Calculated properties

r²SCAN run on Zn4PbTe3Se2 (#12) finished: average nearest-neighbor distance at the 6-coordinate Zn site = 2.836 angstrom